Calculated properties

With r²SCAN+rVV10, we obtain for ZnB₂Se₄ (No. 50) a magnetic moment of 0.00 μB/formula unit.

With r2SCAN, we obtain for Al₂Cu (No. 189) a magnetic moment of 0.00 μB/formula unit.

Calculations on InRuO₄ (No. 14) with LDA (remark: other calculations of this phase find no net moment) yield a magnetic moment of 0.59 μB/formula unit.

With PBEsol, we obtain for SbTiO₃ (No. 160) (remark: another spin order may be lower) a magnetic moment of 0.86 μB/formula unit.

With LDA (VWN), we obtain for Fe₂MgB₂ (No. 139) (remark: not the ground state) a magnetic moment of 2.17 μB/formula unit.

Calculations on Ni₃Fe₅ (No. 65) with r2SCAN yield a magnetic moment of 16.50 μB/formula unit.

With HSE06+D3, we obtain for NaCl-type YbP a magnetic moment of 1.0 μB/formula unit.

Calculations on Ca2FeTaO6 (P4/mmm) with PBEsol (remark: another spin order may be lower) yield a magnetic moment of 2.50 μB/formula unit.

Calculations on Co₆GaTi₂Sc₃ (No. 71) with r2SCAN (remark: doubtful; another spin order may be lower) yield a magnetic moment of 2.25 μB/formula unit.

With r²SCAN+SOC, we obtain for MnLaSbO₆ (No. 149) (remark: other calculations of this phase find no net moment) a magnetic moment of 3.00 μB/formula unit.

With r2SCAN, we obtain for Zr₂LaN₃ (No. 194) a magnetic moment of 0.00 μB/formula unit.

With r2SCAN, we obtain for Bi₂Ge₂Se₅ (No. 164) a magnetic moment of 0.00 μB/formula unit.